triclinic C₁₆H₁₈OS (P-1) | r²SCAN+rVV10 | electron occupation of the 3p subshell per sulfur atom: 4.0 | occupied S 3p band center relative to the valence band maximum: -2.48 eV
hexagonal Ti₅AuSb₃ (P6₃/mcm) | r2SCAN | electron occupation of the 3d subshell per titanium atom: 3.1 | barycentre of the filled part of the Ti 3d band referenced to the Fermi energy: -1.67 eV | electron occupation of the 5d subshell per gold atom: 9.6 | barycentre of the filled part of the Au 5d band referenced to the Fermi energy: -5.47 eV | electron occupation of the 5s subshell per antimony atom: 1.5 | barycentre of the filled part of the Sb 5s band referenced to the Fermi energy: -10.46 eV
orthorhombic TiV₂Ga₃ (Cmmm) | r2SCAN | electron occupation of the 3d subshell per titanium atom: 3.0 | barycentre of the filled part of the Ti 3d band referenced to the Fermi energy: -1.78 eV | electron occupation of the 3d subshell per vanadium atom: 3.9 | barycentre of the filled part of the V 3d band referenced to the Fermi energy: -1.86 eV | electron occupation of the 4s subshell per gallium atom: 1.1 | barycentre of the filled part of the Ga 4s band referenced to the Fermi energy: -7.37 eV
orthorhombic La₂YCuTe₅ (Cmc2₁) | r²SCAN+rVV10 | electron occupation of the 5s subshell per tellurium atom: 1.7 | occupied Te 5s band center relative to the valence band maximum: -11.13 eV | electron occupation of the 5p subshell per tellurium atom: 4.5 | occupied Te 5p band center relative to the valence band maximum: -2.77 eV
monoclinic La₄BiSb₂As (P2/m) | r²SCAN+rVV10 | electron occupation of the 5d subshell per lanthanum atom: 1.9 | electron occupation of the 4f subshell per lanthanum atom: 0.2 | barycentre of the filled part of the La 4f band referenced to the Fermi energy: -1.17 eV | electron occupation of the 6s subshell per bismuth atom: 1.6 | barycentre of the filled part of the Bi 6s band referenced to the Fermi energy: -10.18 eV | electron occupation of the 6p subshell per bismuth atom: 3.7
BaSr2InO (P4/mmm) | r²SCAN+rVV10 | electron occupation of the 2p subshell per oxygen atom: 5.4 | barycentre of the filled part of the O 2p band referenced to the Fermi energy: -3.90 eV
orthorhombic Sr₂CdBiAs (Cmc2₁) | r²SCAN+rVV10 | electron occupation of the 4s subshell per arsenic atom: 1.8 | occupied As 4s band center relative to the valence band maximum: -10.30 eV | electron occupation of the 4p subshell per arsenic atom: 4.8 | occupied As 4p band center relative to the valence band maximum: -2.00 eV
tetragonal Ra₂TeSe₂ (I4/mmm) | r²SCAN+rVV10 | electron occupation of the 5s subshell per tellurium atom: 1.9 | occupied Te 5s band center relative to the valence band maximum: -10.14 eV | electron occupation of the 5p subshell per tellurium atom: 4.6 | occupied Te 5p band center relative to the valence band maximum: -1.89 eV | electron occupation of the 4p subshell per selenium atom: 5.2 | occupied Se 4p band center relative to the valence band maximum: -1.64 eV
monoclinic Ba₅ScS₆ (C2/m) | r²SCAN+rVV10 | electron occupation of the 5p subshell per barium atom: 6.0 | barycentre of the filled part of the Ba 5p band referenced to the Fermi energy: -14.22 eV | electron occupation of the 3d subshell per scandium atom: 1.6 | electron occupation of the 3p subshell per sulfur atom: 5.3 | barycentre of the filled part of the S 3p band referenced to the Fermi energy: -3.80 eV
monoclinic MnRh₂Te₂Se₂ (C2/m) | r2SCAN | electron occupation of the 3d subshell per manganese atom: 5.4 | barycentre of the filled part of the Mn 3d band referenced to the Fermi energy: -3.59 eV | electron occupation of the 4d subshell per rhodium atom: 8.2 | barycentre of the filled part of the Rh 4d band referenced to the Fermi energy: -2.97 eV | electron occupation of the 5s subshell per tellurium atom: 1.8 | barycentre of the filled part of the Te 5s band referenced to the Fermi energy: -12.09 eV
tetragonal ReGaGe (I4mm) | r2SCAN | electron occupation of the 4s subshell per germanium atom: 1.2 | occupied Ge 4s band center relative to the valence band maximum: -9.25 eV | electron occupation of the 4p subshell per germanium atom: 2.6 | occupied Ge 4p band center relative to the valence band maximum: -4.75 eV
hexagonal Sc₃ZnO (P6₃/m) | r2SCAN | electron occupation of the 3d subshell per scandium atom: 1.9 | barycentre of the filled part of the Sc 3d band referenced to the Fermi energy: -1.73 eV | electron occupation of the 3d subshell per zinc atom: 9.9 | barycentre of the filled part of the Zn 3d band referenced to the Fermi energy: -6.90 eV | electron occupation of the 2p subshell per oxygen atom: 5.0 | barycentre of the filled part of the O 2p band referenced to the Fermi energy: -6.55 eV
hexagonal YCu₂In (P6₃/mmc) | r2SCAN | electron occupation of the 5p subshell per indium atom: 2.6 | barycentre of the filled part of the In 5p band referenced to the Fermi energy: -2.51 eV
orthorhombic MgNpO₄ (Cmmm) | r²SCAN+U | electron occupation of the 6d subshell per neptunium atom: 1.6 | occupied Np 6d band center relative to the valence band maximum: -3.61 eV | electron occupation of the 5f subshell per neptunium atom: 3.5 | occupied Np 5f band center relative to the valence band maximum: -1.65 eV | electron occupation of the 2p subshell per oxygen atom: 4.7 | occupied O 2p band center relative to the valence band maximum: -2.50 eV
orthorhombic La₄N₃F (Cmmm) | r2SCAN | electron occupation of the 5d subshell per lanthanum atom: 1.6 | barycentre of the filled part of the La 5d band referenced to the Fermi energy: -2.47 eV | electron occupation of the 4f subshell per lanthanum atom: 0.2 | barycentre of the filled part of the La 4f band referenced to the Fermi energy: -2.39 eV | electron occupation of the 2p subshell per nitrogen atom: 3.9 | barycentre of the filled part of the N 2p band referenced to the Fermi energy: -2.86 eV
Ga2S3 (Imm2) | r2SCAN | electron occupation of the 4s subshell per gallium atom: 1.0 | occupied Ga 4s band center relative to the valence band maximum: -8.13 eV | electron occupation of the 4p subshell per gallium atom: 1.7 | electron occupation of the 3p subshell per sulfur atom: 4.6 | occupied S 3p band center relative to the valence band maximum: -3.12 eV